First-principles data

r2SCAN meta-GGA predicts that wurtzite GaAs (space group P63mc) has a unit cell volume of 91.08 Å³ and a number of atoms in the cell of 4. r2SCAN meta-GGA predicts that half-Heusler magnesium silver antimonide has a unit cell volume of 276.1 Å³ and a number of formula units Z of 4. rev-vdW-DF2 predicts that CdXe2Br2 (space group P-3m1) has a unit cell volume of 195.3 Å³ and a number of formula units Z of 1. DFT (PBEsol) gives TiAs (space group P213) a unit cell volume of 124.3 Å³ and a number of atoms in the cell of 8. DFT (PBEsol) predicts that Sr4CaHg (space group P4/mmm) has a unit cell volume of 255.5 Å³ and a number of formula units Z of 1. r2SCAN meta-GGA predicts that Dy2Eu3Si3 (space group Cmm2) has a unit cell volume of 1686 Å³ and a number of formula units Z of 8. r2SCAN meta-GGA predicts that Mg2SbN3 (space group Aem2) has a unit cell volume of 340.1 Å³ and a number of atoms in the cell of 24. r2SCAN meta-GGA predicts that GaVTiN (space group P-3m1) has a unit cell volume (8 atoms) of 97.60 Å³. PBE+D3(BJ) gives HfZr2S4Se2 (space group Cm) a unit cell volume of 407.9 Å³ and a number of atoms in the cell of 18. r2SCAN meta-GGA predicts that Al2V3C2N3 (space group R3m) has a unit cell volume (hexagonal axes, 30 atoms) of 260.6 Å³. AM05 predicts that Cu2CsBr3 (space group Cmcm) has a unit cell volume of 715.3 Å³ and a number of formula units Z of 4. PET-MAD-S 1.6 (machine-learned potential) gives Ga2Cu2ZrSc (space group P-6m2) a unit cell volume (Z = 1) of 99.92 Å³ and a volume per atom of 16.65 Å³. r2SCAN meta-GGA predicts that GaFe2Sc (space group Pmma) has a unit cell volume of 123.6 Å³ and a number of atoms in the cell of 8. DFT-LDA gives Mg2BaP2 (space group I4/mmm) a unit cell volume (10 atoms) of 226.0 Å³. DFT (PBEsol) predicts that TcThSi (space group P4/nmm) has a unit cell volume of 121.6 Å³ and a number of atoms in the cell of 6. r2SCAN meta-GGA gives Ni11Ge3Si3 (space group P-62m) a unit cell volume (17 atoms) of 192.6 Å³. r2SCAN meta-GGA gives IrSrO3 (space group Imma) a unit cell volume (Z = 4) of 245.4 Å³ and a volume per atom of 12.27 Å³. r2SCAN+rVV10 predicts that HgCsCl3 (space group Pnma) has a unit cell volume of 608.2 Å³ and a number of atoms in the cell of 20. DFT (PBEsol) gives dolomite-type BaSnB2O6 a unit cell volume (hexagonal axes, 30 atoms) of 385.2 Å³. OFR2 predicts that Sn2In7 (space group P-31m) has a unit cell volume of 231.8 Å³ and a number of atoms in the cell of 9. r2SCAN+U predicts that CdTiO3 (space group Pnma) has a unit cell volume of 220.2 Å³, a number of atoms in the cell of 20 and a volume per atom of 11.01 Å³. DFT-LDA predicts that MnSiO3 (manganese metasilicate) (space group P2_1/c) has a unit cell volume of 444.8 Å³ and a number of formula units Z of 8. PBE+D3(BJ) gives NbSe2 (space group P63/mmc) a unit cell volume of 123.5 Å³ and a number of atoms in the cell of 6. MACE-MPA-0 (machine-learned potential) predicts that SnZrPb2O6 (space group I4mm) has a unit cell volume of 293.9 Å³ and a number of atoms in the cell of 20. HSE06 hybrid DFT gives Li2RbSbBr6 (space group R-3) a unit cell volume (hexagonal axes, Z = 3) of 1048 Å³. rev-vdW-DF2 predicts that Cs2Ba3P4O14 (space group P2_12_12_1) has a unit cell volume (Z = 4) of 1622 Å³ and a volume per atom of 17.63 Å³. DFT (PBEsol) predicts that ScCl2 (space group R3m) has a unit cell volume (hexagonal axes) of 208.9 Å³ and a number of formula units Z of 3. r2SCAN+rVV10 predicts that AlSrNaH2F4 (space group P321) has a unit cell volume of 322.1 Å³ and a number of formula units Z of 3. r2SCAN meta-GGA predicts that Au2Sr6N (space group P2_1/c) has a unit cell volume (Z = 2) of 607.9 Å³. r2SCAN+rVV10 predicts that Cd5Ag5Li2 (space group P3m1) has a unit cell volume of 213.4 Å³ and a number of formula units Z of 1. DFT (PBEsol) predicts that CoMnS (space group P4/nmm) has a unit cell volume (Z = 2) of 79.74 Å³ and a volume per atom of 13.29 Å³. DFT (PBEsol) gives Ni7Al (space group I4/mmm) a unit cell volume (16 atoms) of 169.9 Å³ and a volume per atom of 10.62 Å³.